Computed values

compound & functional & cell volume V (8 atoms) [Å³] & volume per atom [Å³] \\
\hline
zincblende indium nitride & optB88-vdW & 128.1 & 16.01 \\